[r2SCAN+rVV10] C13H12AgN3O3 [P-1]: ratio of bulk to shear moduli (K/G) = 3.16, P-wave velocity VP = 3.66 km/s, transverse elastic wave velocity vt = 1.73 km/s, average sound speed v_avg = 1.94 km/s, Debye temperature TD = 273 K, minimal lattice thermal conductivity (k_min) = 0.88 W m⁻¹ K⁻¹
[DFT (r2SCAN)] NiZn15 [P-6m2] (remark: metallic, and in good metals electrons carry most of the heat): ratio of bulk to shear moduli (K/G) = 2.04, P-wave velocity VP = 4.68 km/s, transverse elastic wave velocity vt = 2.55 km/s, average sound speed v_avg = 2.84 km/s, Debye temperature TD = 354 K, minimal lattice thermal conductivity (k_min) = 0.95 W m⁻¹ K⁻¹
[DFT (r2SCAN)] Mg4AuGa3 [P4/mmm] (remark: metallic, and in good metals electrons carry most of the heat): ratio of bulk to shear moduli (K/G) = 3.24, P-wave velocity VP = 3.91 km/s, transverse elastic wave velocity vt = 1.83 km/s, average sound speed v_avg = 2.06 km/s, Debye temperature TD = 233 K, minimal lattice thermal conductivity (k_min) = 0.61 W m⁻¹ K⁻¹
[r2SCAN+rVV10] Sr5Sn2As6 [Pbam]: ratio of bulk to shear moduli (K/G) = 1.69, P-wave velocity VP = 4.02 km/s, transverse elastic wave velocity vt = 2.31 km/s, average sound speed v_avg = 2.57 km/s, Debye temperature TD = 249 K, minimal lattice thermal conductivity (k_min) = 0.51 W m⁻¹ K⁻¹
[DFT (r2SCAN)] Ba3In2WO9 [P-3m1]: ratio of bulk to shear moduli (K/G) = 1.87, P-wave velocity VP = 5.73 km/s, transverse elastic wave velocity vt = 3.20 km/s, average sound speed v_avg = 3.57 km/s, Debye temperature TD = 436 K, minimal lattice thermal conductivity (k_min) = 1.1 W m⁻¹ K⁻¹
[DFT (r2SCAN)] MoMn8Ru3 [P3m1] (remark: metallic, and in good metals electrons carry most of the heat): ratio of bulk to shear moduli (K/G) = 1.37, P-wave velocity VP = 5.43 km/s, transverse elastic wave velocity vt = 3.30 km/s, average sound speed v_avg = 3.65 km/s, Debye temperature TD = 463 K, minimal lattice thermal conductivity (k_min) = 1.2 W m⁻¹ K⁻¹
[DFT (r2SCAN)] YZnAl [P6_3/mmc] (remark: metallic, and in good metals electrons carry most of the heat): ratio of bulk to shear moduli (K/G) = 1.26, P-wave velocity VP = 5.67 km/s, transverse elastic wave velocity vt = 3.52 km/s, average sound speed v_avg = 3.88 km/s, Debye temperature TD = 421 K, minimal lattice thermal conductivity (k_min) = 0.94 W m⁻¹ K⁻¹
[DFT (r2SCAN)] Ca2V2O7(O2) [C2/c]: ratio of bulk to shear moduli (K/G) = 2.61, P-wave velocity VP = 4.86 km/s, transverse elastic wave velocity vt = 2.45 km/s, average sound speed v_avg = 2.75 km/s, Debye temperature TD = 331 K, minimal lattice thermal conductivity (k_min) = 0.89 W m⁻¹ K⁻¹
[DFT (r2SCAN)] MnCo4Al5 [P4/mmm] (remark: metallic, and in good metals electrons carry most of the heat): ratio of bulk to shear moduli (K/G) = 1.35, P-wave velocity VP = 7.04 km/s, transverse elastic wave velocity vt = 4.30 km/s, average sound speed v_avg = 4.75 km/s, Debye temperature TD = 622 K, minimal lattice thermal conductivity (k_min) = 1.7 W m⁻¹ K⁻¹
[DFT (r2SCAN)] NbW4Si10 [I4/mmm] (remark: metallic, and in good metals electrons carry most of the heat): ratio of bulk to shear moduli (K/G) = 1.17, P-wave velocity VP = 7.28 km/s, transverse elastic wave velocity vt = 4.60 km/s, average sound speed v_avg = 5.06 km/s, Debye temperature TD = 631 K, minimal lattice thermal conductivity (k_min) = 1.6 W m⁻¹ K⁻¹
[r2SCAN+rVV10] Ba3Au4Sb2 [C2/m] (remark: metallic, and in good metals electrons carry most of the heat): ratio of bulk to shear moduli (K/G) = 2.16, P-wave velocity VP = 3.12 km/s, transverse elastic wave velocity vt = 1.67 km/s, average sound speed v_avg = 1.86 km/s, Debye temperature TD = 179 K, minimal lattice thermal conductivity (k_min) = 0.37 W m⁻¹ K⁻¹
[DFT (r2SCAN)] Rh3PtZn4 [P4/mmm] (remark: metallic, and in good metals electrons carry most of the heat): ratio of bulk to shear moduli (K/G) = 2.43, P-wave velocity VP = 5.10 km/s, transverse elastic wave velocity vt = 2.63 km/s, average sound speed v_avg = 2.94 km/s, Debye temperature TD = 368 K, minimal lattice thermal conductivity (k_min) = 1.0 W m⁻¹ K⁻¹
[r2SCAN+rVV10] AgGaSnTe4 [I-4]: ratio of bulk to shear moduli (K/G) = 1.98, P-wave velocity VP = 2.96 km/s, transverse elastic wave velocity vt = 1.62 km/s, average sound speed v_avg = 1.81 km/s, Debye temperature TD = 168 K, minimal lattice thermal conductivity (k_min) = 0.34 W m⁻¹ K⁻¹
[DFT (r2SCAN)] Zr2Ni2AlBi [I-42d]: ratio of bulk to shear moduli (K/G) = 1.65, P-wave velocity VP = 5.32 km/s, transverse elastic wave velocity vt = 3.08 km/s, average sound speed v_avg = 3.42 km/s, Debye temperature TD = 383 K, minimal lattice thermal conductivity (k_min) = 0.90 W m⁻¹ K⁻¹
[DFT (r2SCAN)] ScNbB3 [Cmcm] (remark: metallic, and in good metals electrons carry most of the heat): ratio of bulk to shear moduli (K/G) = 1.09, P-wave velocity VP = 9.76 km/s, transverse elastic wave velocity vt = 6.27 km/s, average sound speed v_avg = 6.88 km/s, Debye temperature TD = 935 K, minimal lattice thermal conductivity (k_min) = 2.6 W m⁻¹ K⁻¹
[DFT (r2SCAN)] HoCuAl [P-62m] (remark: metallic, and in good metals electrons carry most of the heat): ratio of bulk to shear moduli (K/G) = 2.01, P-wave velocity VP = 4.47 km/s, transverse elastic wave velocity vt = 2.45 km/s, average sound speed v_avg = 2.73 km/s, Debye temperature TD = 307 K, minimal lattice thermal conductivity (k_min) = 0.74 W m⁻¹ K⁻¹